crystal  symmetry  case  theory  remark  result  expt.
Sr2CaLaS4  P2/m  -  r²SCAN+rVV10  -  absorption of a small sphere in water (400 to 700 nm) 3.1 μm²/μm³; absorption of a small sphere in water (700 to 1350 nm) 25 μm²/μm³  -
ordered GaSb0.5As0.5  Cmmm, orthorhombic  -  GGA-PBEsol  -  energy of mixing from GaAs and GaSb in the P42/mnm structure 14.69 meV/atom  -
SrLa2Ir  R-3m, rhombohedral  -  r²SCAN  -  net spin moment (with spin-orbit coupling) 0.11 μB per formula unit  -
AuPTe  Cm, monoclinic  uniaxial strain ε = -2.4% along [010]  WC  doubtful  mean Fermi velocity 7.081 10⁵ m/s  -
Bi2Sn2Te5  P-3m1, trigonal  -  r²SCAN+rVV10  -  gap slope with pressure -102 meV/GPa; calculated gap slope with log volume 3.40 eV; calculated least direct gap slope with log volume 3.40 eV; hydrostatic bulk modulus 33.2 GPa  -
Ba2GeTe5  Cm, monoclinic  -  r²SCAN+rVV10  -  shear modulus 8.3 GPa; Young's modulus 22.5 GPa; Poisson ratio 0.35; density 5.41 g/cm³; hydrostatic bulk modulus 24.1 GPa; universal anisotropy index 8.9  Ba2GeTe5 (orthorhombic): density 5.863 g/cm³ (single crystal, X-ray density)
Tl3Cr2PaS6  C2/m, monoclinic  -  r²SCAN  -  nearest neighbours (Cr–S) 2.43 Å; nearest neighbours (Pa–S) 2.65 Å; nearest neighbours (Tl–S) 3.26 Å  -
La2Cu3Zn5  P-4m2, tetragonal  -  r²SCAN  -  reflectance (450 nm) 59 %; reflectance (550 nm) 63 %; reflectance (633 nm) 68 %; reflectance (650 nm) 68 %  -